formula	symmetry	system	method	wavenumber of the lowest-lying optical phonon at the Brillouin zone centre (negative if imaginary) [cm⁻¹]
NiCu2	I4/mmm	-2.4% uniaxial strain along [110]	MEAM (force field)	129.5
orthorhombic La4O4Se3	Amm2	(010) biaxial strain, ε = -0.8%	PBEsol	30.15